Calculated properties

Crystal & Space group & Case & Theory & Result \\
\hline
CdZn₅STe₂Se₃ & Cm & - & Stillinger-Weber (force field) & shear modulus (Hill average) 31.65 GPa; Young's modulus (Hill average) 82.76 GPa; highest zone-centre vibration of the computed cell 415.2 cm⁻¹; energy of mixing from CdZn5SSe5 and CdZn5STe5 in the Cm structure 14.43 meV/atom; Poisson's ratio (Hill average) 0.307; longitudinal speed of sound in a polycrystal 4.615 km/s \\
Sn4PbSeTe4 & Cm & - & DFT (PBEsol) & shear modulus (Hill average) 28.23 GPa; Young's modulus (Hill average) 70.21 GPa; energy of mixing from Pb5SeTe4 and Sn5SeTe4 in the C2/m structure 0.859 meV/atom; Poisson's ratio (Hill average) 0.244; longitudinal speed of sound in a polycrystal 3.470 km/s; transverse speed of sound in a polycrystal 2.020 km/s \\
BiAt3 & R-3 & - & vdW-DF2 & shear modulus (Hill average) 4.83 GPa; Young's modulus (Hill average) 12.42 GPa; elastic constant C11 18.48 GPa; elastic constant C12 6.49 GPa; elastic constant C13 5.66 GPa \\
CoNiGe2Si2 & R3m & - & PET-OMat-S (machine-learned potential) & shear modulus (Hill average) 38.53 GPa; Young's modulus (Hill average) 105.5 GPa; elastic constant C11 187.4 GPa; elastic constant C12 108.8 GPa; elastic constant C13 110.8 GPa; elastic constant C33 171.2 GPa \\
LaLuK₂F₈ & P4/mmm & SL with (m, n) = (1, 1) & SevenNet-l3i5 (machine-learned potential) & shear modulus (Hill average) 29.35 GPa; Young's modulus (Hill average) 75.68 GPa; elastic constant C11 120.9 GPa; elastic constant C12 46.33 GPa; elastic constant C13 29.56 GPa; elastic constant C33 93.82 GPa \\
NaCdP & F-43m & - & MACE-MPA-0 (machine-learned potential) & shear modulus (Hill average) 27.12 GPa; Young's modulus (Hill average) 69.04 GPa; elastic constant C11 90.09 GPa; elastic constant C12 30.89 GPa; elastic constant C44 25.59 GPa; Poisson's ratio (Hill average) 0.273 \\
Hf₄SnBN₄ & I4/m & - & MACE-MPA-0 (machine-learned potential) & shear modulus (Hill average) 85.10 GPa; Young's modulus (Hill average) 217.6 GPa; elastic constant C11 239.7 GPa; elastic constant C12 82.12 GPa; elastic constant C13 113.3 GPa; elastic constant C33 453.8 GPa \\
Ca2NbN3 & Cmc21 & - & MACE-MPA-0 (machine-learned potential) & shear modulus (Hill average) 41.24 GPa; Young's modulus (Hill average) 107.0 GPa; Poisson's ratio (Hill average) 0.296 \\
InGa2AlSb4 & Cm & - & DFT (PBEsol) & shear modulus (Hill average) 27.45 GPa; Young's modulus (Hill average) 69.53 GPa; Poisson's ratio (Hill average) 0.267; Vickers hardness (empirical estimate) 4.145 GPa; longitudinal speed of sound in a polycrystal 4.036 km/s \\
MoO3 & P4/nmm & - & DFT (r2SCAN) & shear modulus (Hill average) 75.70 GPa; Young's modulus (Hill average) 185.8 GPa; elastic constant C11 299.3 GPa; elastic constant C12 151.5 GPa; elastic constant C13 60.54 GPa; elastic constant C33 95.70 GPa \\
Ba₄AsTe₂I & I4/mmm & - & PET-OMAD-S (machine-learned potential) & shear modulus (Hill average) 14.89 GPa; Young's modulus (Hill average) 37.94 GPa; elastic constant C11 72.09 GPa; elastic constant C12 7.61 GPa; elastic constant C13 9.28 GPa; elastic constant C33 56.69 GPa \\
MgCd3S2Se2 & Fmm2 & - & PET-OMat-S (machine-learned potential) & shear modulus (Hill average) 16.59 GPa; Young's modulus (Hill average) 44.73 GPa; Poisson's ratio (Hill average) 0.348; longitudinal speed of sound in a polycrystal 3.996 km/s; transverse speed of sound in a polycrystal 1.929 km/s; elastic Debye temperature 214.7 K \\
YSc4N5 & C2/m & - & MACE-MPA-0 (machine-learned potential) & shear modulus (Hill average) 148.1 GPa; Young's modulus (Hill average) 348.4 GPa; Poisson's ratio (Hill average) 0.176; longitudinal speed of sound in a polycrystal 9.049 km/s; transverse speed of sound in a polycrystal 5.675 km/s; elastic Debye temperature 807.5 K \\
Ca₂HfZrSb₄ & P2/m & - & PET-MAD-S 1.6 (machine-learned potential) & shear modulus (Hill average) 31.59 GPa; Young's modulus (Hill average) 79.91 GPa; Poisson's ratio (Hill average) 0.265; longitudinal speed of sound in a polycrystal 3.985 km/s; transverse speed of sound in a polycrystal 2.254 km/s; elastic Debye temperature 245.9 K \\
C₂₀H₁₃Br₂As & P1̄ & - & rVV10 & shear modulus (Hill average) 4.17 GPa; Young's modulus (Hill average) 11.25 GPa; Poisson's ratio (Hill average) 0.348 \\
Ag₄BaAs₂ & R3̄m & - & SevenNet-l3i5 (machine-learned potential) & shear modulus (Hill average) 9.42 GPa; Young's modulus (Hill average) 26.67 GPa; elastic constant C11 91.98 GPa; elastic constant C12 55.52 GPa; elastic constant C13 29.30 GPa; elastic constant C33 74.70 GPa \\